When Cu2 Ge1 S2 Te2 Zn1 in C2, #5 is calculated with r2SCAN+rVV10, the unit cell volume (16 atoms) is 357.4 Å³.
When Ga2 Se2 Te2 Zn1 in C2, #5 is calculated with DFT (LDA), the conventional cell volume is 365.3 Å³ and the number of atoms in the cell is 14.
When the lithium neodymium oxide LiNdO2 in P2_1/c, #14 is calculated with DFT-r2SCAN, the unit cell volume (Z = 4) is 197.9 Å³ and the volume per atom is 12.37 Å³.
When the zirconium arsenide Zr3As4 in I-43d, #220 is calculated with SG4, the cell volume (28 atoms) is 524.6 Å³.
We ran DFT-PBEsol on the zirconium nickel silicide Zr2NiSi in P-1, #2 and found that its unit cell volume (8 atoms) is 135.9 Å³ and its volume per atom is 16.98 Å³.
When Ir6CuBeGa4 intermetallic in P4mm, #99 is calculated with DFT-r2SCAN, the cell volume V (12 atoms) is 158.2 Å³.
We ran DFT-PBEsol on the barium platinum antimonide BaPtSb in P-6m2, #187 and found that its unit cell volume is 86.26 Å³ and its number of atoms in the cell is 3.
We ran PET-MAD-S 1.6 (machine-learned potential) on Cd3SeTe2 in P3m1 and found that its volume of the unit cell (6 atoms) is 198.4 Å³.
When the platinum telluride PtTe in R-3m, #166 is calculated with PET-MAD-S 1.6 (machine-learned potential), the unit cell volume (hexagonal axes) is 283.5 Å³, the number of atoms in the cell is 12 and the volume per atom is 23.62 Å³.
When ordered In0.5Ga1.5O3 in R32, #155 is calculated with GFN1-xTB (tight binding), the unit cell volume (hexagonal axes, 60 atoms) is 664.3 Å³ and the volume per atom is 11.07 Å³.
When the nickel germanide NiGe in P2_13, #198 is calculated with DFT-r2SCAN, the unit cell volume is 101.9 Å³ and the number of formula units Z is 4.
When ordered K0.5Li0.5N in P4_2/mmc, #131 is calculated with DFT-PBE, the unit cell volume (8 atoms) is 134.6 Å³.
When KN3 in C2/m is calculated with DFT-r2SCAN, the unit cell volume is 162.2 Å³ and the number of formula units Z is 2.
When Hf5 N8 O4 Zr3 in Imm2, #44 is calculated with DFT-HSE06, the conventional cell volume (40 atoms) is 696.8 Å³.
We ran PET-MAD-S 1.6 (machine-learned potential) on Al3In5Ga2As4Sb6 in Pm and found that its cell volume is 587.2 Å³ and its number of formula units Z is 1.
We ran r2SCAN+rVV10 on the potassium scandium indium selenide KSc3In2Se6 in Cmcm, #63 and found that its conventional cell volume (Z = 4) is 1209 Å³.
We ran r2SCAN+rVV10 on F1 O2 V1 in C2/m, #12 and found that its unit cell volume (32 atoms) is 469.8 Å³ and its volume per atom is 14.68 Å³.
When BaTi4Cu2 in P63/mmc is calculated with DFT-r2SCAN, the cell volume is 310.0 Å³ and the number of formula units Z is 2.
When the thulium nickel iridium boride TmNi3IrB4 in Pmn2_1, #31 is calculated with DFT-PBE, the unit cell volume is 187.9 Å³ and the number of formula units Z is 2.
We ran SCAN on vacancy-ordered double perovskite Cs2SnBr6 and found that its volume of the conventional unit cell is 1301 Å³, its number of formula units Z is 4 and its volume per atom is 36.13 Å³.
When the lithium iron sulfide LiFeS2 in C2/m, #12 is calculated with PET-OMat-S (machine-learned potential), the cell volume V (8 atoms) is 113.4 Å³ and the volume per atom is 14.17 Å³.
We ran DFT-PBEsol on BeCd3O4 in I-42m and found that its unit cell volume (16 atoms) is 210.5 Å³.
When C1 N1 Na1 Se1 in R3m, #160 is calculated with optB86b-vdW, the unit-cell volume (hexagonal axes, Z = 3) is 255.3 Å³.
We ran DFT-PBEsol on C1 N3 Nb3 Si1 Zr2 in Cm, #8 and found that its conventional cell volume is 256.5 Å³, its number of atoms in the cell is 20 and its volume per atom is 12.82 Å³.